DFT results

crystal, space group, theory, remark, result
CN2OS2, P212121, PBEsol+D3, doubtful: it relaxed to a cell whose proportions differ from the given one's by over 8%, hole mass (harmonic mean over directions) 4.103 m_e
Tl4Y3NpS8, R-3m, r2SCAN+rVV10, -, volume 26 Å³ per atom